Computed values

## Li3EuMnN3 (R-3), 151Eu Mössbauer spectrum
r2SCAN meta-GGA results
europium electric field gradient (EFG) asymmetry parameter: 0.00

## tetragonal LiAlGeSe4 (#82)
r2SCAN+rVV10 results
electron Fröhlich coupling constant α: 0.71
Fröhlich polaron binding energy for electrons: 26.8 meV
large-polaron mass m_pol (electrons): 0.585 m0
static dielectric constant ε0 in the Fröhlich polaron model: 8.2

## gahnite (ZnAl2O4), -2.25% uniaxial strain along [110]
TPSSh results
theoretical lowest direct band-gap energy E_dir: 5.175 eV

## orthorhombic BaSr2WN4 (#61)
HSE06 hybrid DFT results
theoretical band gap Eg: 3.38 eV

## orthorhombic Zr5Pd9P7 (#38)
r2SCAN meta-GGA results
perceptual lightness L*: 74
a* value: 1
b* coordinate in CIELAB colour space: 3
C*: 3

## LaTaO4 (I41/a), at 1.5 GPa
r2SCAN+D3(BJ)-ATM results
theoretical band gap Eg: 5.21 eV

## CsCl-type BaS
r2SCAN+rVV10 results
Pugh's ductility index (B/G): 1.94
longitudinal speed of sound: 4.16 km s⁻¹
transverse sound velocity: 2.30 km s⁻¹
average acoustic velocity: 2.56 km s⁻¹
TD: 252 K
minimum lattice contribution to the thermal conductivity: 0.53 W m-1 K-1

## orthorhombic BeSeO3·H2O (#19)
r2SCAN meta-GGA results
remark: signs depend on the cell's orientation
electro-optical coefficient r63: 0.38 pm/V
electro-optical coefficient r52: 0.31 pm/V
electro-optical coefficient r41: -0.06 pm/V

## orthorhombic RhAsTe (#29)
r2SCAN+SOC results
r2SCAN-calculated gap including spin-orbit effects: 0.57 eV

## hexagonal Yb5Pb3 (#193)
r2SCAN meta-GGA results
mean imaginary part of the interband dielectric function from 800 to 2500 nm: 19

## WTi2IrO8 (Cmm2)
BEEF-vdW results
N(E) within ~0.4 eV of EF: 0.256 states/eV per atom

## orthorhombic Sr3Pt5In6 (#59)
r2SCAN meta-GGA results
formation enthalpy: -0.79 eV atom⁻¹

## δ-ZnCl2(010)/hexagonal MoTe2(0001) heterojunction
r2SCAN+rVV10 with HSE06 band edges results
Ev(ZnCl2) - Ev(MoTe2): -3.87 eV
Ec(ZnCl2) - Ec(MoTe2): 0.492 eV

## orthorhombic CoAg5 (#65)
r2SCAN+rVV10 results
remark: not the ground state; doubtful: it includes the strain energy of another functional's geometry
formation enthalpy: 0.18 eV atom⁻¹

## InGaAs2 (I-42d)
r2SCAN meta-GGA results
temperature coefficient of the band gap at room temperature: -0.30 meV/K
energy gap shift due to zero-point motion: -50 meV
band-gap renormalisation ΔEg at room temperature: -109 meV
temperature-induced bandgap shift from 0 K to 300 K: -59 meV
average high-frequency dielectric constant ε∞: 12.20

## lautite (CuAsS)
r2SCAN meta-GGA results
rms displacement u_rms of Cu along [100] at T = 298 K: 0.108 Å
rms vibrational amplitude of Cu in the b direction at 298 K: 0.120 Å
r.m.s. amplitude of thermal vibration of Cu along the c-axis at T = 298 K: 0.115 Å
rms displacement u_rms of As along [100] at T = 298 K: 0.087 Å
rms vibrational amplitude of As in the b direction at 298 K: 0.095 Å
r.m.s. amplitude of thermal vibration of As along the c-axis at T = 298 K: 0.091 Å

## VSe2/1L-SnO junction
r2SCAN+rVV10 results
ideal work of separation (unrelaxed): 0.239 J/m²
interfacial separation d_int: 3.606 Å
contact work function: 5.214 eV
vacuum level with the sheet relative to that without it: -0.324 eV

## CuSbTeO6 (P-31c)
r2SCAN meta-GGA results
site-resolved magnetic moment (Cu): 0.11 μB

## orthorhombic Zr2Zn2Al3In (#69)
HSE06 hybrid DFT results
volume per atom: 17.7 Å^3/atom

## Ga9Ge2BiAs6 (Imm2), (010) surface
r2SCAN meta-GGA results
surface energy σ: 0.57 J/m²

## monoclinic Rb2ThCl2I4 (#12)
HSE06 hybrid DFT results
theoretical width of the largest electronic gap close to EF: 4.231 eV
theoretical energy separation between the highest filled and lowest empty states: 4.231 eV

## rhombohedral CaMg3(CO3)4 (#155), hole carriers
r2SCAN+SOC results
remark: The holes are so heavy that they may hop rather than move in bands, which the calculation assumes
(PF/τ)_max (300 K): 1.4 ×10¹⁰ W/(m K² s)
(PF/τ)_max (600 K): 0.80 ×10¹⁰ W/(m K² s)
(PF/τ)_max (900 K): 1.2 ×10¹⁰ W/(m K² s)

## monoclinic CaCuAs2O7 (#14)
r2SCAN meta-GGA results
Ca-projected ⟨ωph⟩: 196 cm⁻¹
Cu-projected ⟨ωph⟩: 205 cm⁻¹
As-projected ⟨ωph⟩: 327 cm⁻¹
O-projected ⟨ωph⟩: 462 cm⁻¹

## triclinic Pd(NH3)2(NO2)2 (#2)
r2SCAN+rVV10 results
energy above the convex hull: 297 meV/atom
cohesive energy per atom: 3.71 eV atom⁻¹
density ρ: 2.69 g cm⁻³

## hexagonal MnV3S8 (#186), at 300 K
r2SCAN meta-GGA results
κL: 4.0 W m-1 K-1
lattice thermal conductivity without isotope scattering: 4.0 W m-1 K-1
lattice thermal conductivity at a grain size of 100 nm: 2.4 W m-1 K-1
lattice thermal diffusivity: 2.0 mm²/s
ρc_v: 2.03 MJ/(m³ K)
heat-capacity-weighted mean anharmonic linewidth relative to frequency (%): 2.1

## monoclinic CaLa2PtO6 (#14), negative charge carriers (e⁻)
r2SCAN+SOC results
(PF/τ)_max (300 K): 20 ×10¹⁰ W/(m K² s)
(PF/τ)_max (600 K): 32 ×10¹⁰ W/(m K² s)
(PF/τ)_max (900 K): 33 ×10¹⁰ W/(m K² s)

## zinc-blende GaAs (F-43m), Sn on As's site, in the growth that favours it most
r2SCAN with HSE06 band edges results
formation energy (charge +1, Fermi level at VBM): 1.08 eV
formation energy (charge 0, Fermi level at VBM): 1.08 eV
formation energy (charge -1, Fermi level at VBM): 1.50 eV

## GaSb
r2SCAN+rVV10 results
4s-projected electron count per Ga site in the occupied bands: 1.1
Ga 4s-band center vs. VBM (occupied states): -7.04 eV
4p-projected electron count per Ga site in the occupied bands: 2.0
5s-projected electron count per Sb site in the occupied bands: 1.4
Sb 5s-band center vs. VBM (occupied states): -9.71 eV
5p-projected electron count per Sb site in the occupied bands: 3.4

## AlGaN2 (P21/m)
r2SCAN+rVV10 results
N(E) within ~0.2 eV of EF: 0.204 states/eV per atom

## Ruddlesden-Popper Ca3Ti2O7, substitutional N on the O site, site 8b at 0.08 0.04 0.24, in the growth that favours it most
r2SCAN with HSE06 band edges results
remark: further charges may be stable
formation energy (charge +3, Fermi level at VBM): -3.44 eV
formation energy (charge +2, Fermi level at VBM): -1.44 eV
formation energy (charge +1, Fermi level at VBM): 0.55 eV
formation energy (charge 0, Fermi level at VBM): 2.38 eV
formation energy (charge -1, Fermi level at VBM): 4.08 eV

## rhombohedral Y3ZrO6 (#148)
r2SCAN meta-GGA results
formation enthalpy: -3.68 eV atom⁻¹

## hexagonal HfZrCTe (#186)
r2SCAN meta-GGA results
ε2 at 0.5 eV excluding the intraband (Drude) term: 43
ε2 at 0.75 eV excluding the intraband (Drude) term: 35
ε2 at 1 eV excluding the intraband (Drude) term: 28
ε2 at 1.25 eV excluding the intraband (Drude) term: 25
ε2 at 1.5 eV excluding the intraband (Drude) term: 21
ε2 at 2 eV excluding the intraband (Drude) term: 13